Simulation summary

- strontium magnesium gold silicide SrMgAuSi2 (#119): r2SCAN+rVV10 unit-cell volume 202.5 Å³, number of formula units Z 2
- Sr2SnPbO6 (Fm-3m): LAK unit cell volume (40 atoms) 582.0 Å³
- Li-Mn-Ir-Ga compound Li5Mn2Ir7Ga6 (#115): GGA-PBE cell volume (Z = 1) 273.6 Å³
- Lu2O2Se (P-3m1): GGA-PBE unit cell volume (5 atoms) 82.80 Å³
- nickel zirconium oxide Ni2ZrO4 (#115): r2SCAN+U volume of the unit cell 876.3 Å³, number of atoms in the cell 77, volume per atom 11.38 Å³
- Fe2RhCo (Cmmm): MACE-MPA-0 (machine-learned potential) unit cell volume 203.2 Å³, number of atoms in the cell 16
- TaPt2S2Se4 (#156): r2SCAN+D3(BJ) unit cell volume 191.0 Å³, number of atoms in the cell 9
- HfSiC2 (P3m1): AM05 unit-cell volume 51.77 Å³, number of atoms in the cell 4
- HgZnTe2 (R3m): MACE-MPA-0+D3(BJ) (machine-learned potential) conventional cell volume (hexagonal axes, 12 atoms) 381.9 Å³
- radium hafnium vanadium oxide RaHf3V8O24 (#2): r2SCAN+U unit cell volume 509.0 Å³, number of atoms in the cell 36
- indium vanadium molybdenum oxide In11VMo12O48 (#65): r2SCAN+U unit-cell volume 1719 Å³, number of atoms in the cell 144
- SbI3 (Pnma): r2SCAN+rVV10 cell volume 672.8 Å³, number of atoms in the cell 16
- Ni-Mo compound NiMo3 (#166): PET-OMat-S (machine-learned potential) volume of the conventional unit cell (hexagonal axes, Z = 3) 176.1 Å³
- NdTe2Se (#63): optB86b-vdW unit-cell volume 463.8 Å³, number of formula units Z 4
- cubic Laves phase SrPd2 (#227): PET-OMAD-S (machine-learned potential) unit-cell volume (Z = 8) 470.2 Å³
- Mn-Au compound MnAu2 (#139): MS-B86bl unit-cell volume (6 atoms) 98.70 Å³
- iron selenide Fe3Se (#63): GGA-PBEsol unit cell volume (Z = 4) 194.2 Å³, volume per atom 12.14 Å³
- BaMgSiS4 (#40): r2SCAN+rVV10 cell volume V (28 atoms) 712.9 Å³
- barium strontium bismuth oxide Ba2Sr2Bi2O (#139): MACE-MPA-0 (machine-learned potential) volume of the conventional unit cell 503.3 Å³, number of atoms in the cell 14
- sodium dysprosium erbium sulfide Na3DyEr2S6 (#12): r2SCAN meta-GGA volume of the conventional unit cell (Z = 2) 534.2 Å³, volume per atom 22.26 Å³
- strontium iridium oxide Sr4IrO6 (#167): r2SCAN meta-GGA unit cell volume (hexagonal axes, 66 atoms) 977.5 Å³
- LuY2O4I (#63): HSE06 hybrid DFT conventional cell volume 557.8 Å³, number of formula units Z 4
- ScTe (P4/nmm): HISS cell volume V 103.9 Å³, number of formula units Z 2
- strontium tin fluoride SrSnF4 (#129): r2SCAN meta-GGA unit cell volume 190.9 Å³, number of atoms in the cell 12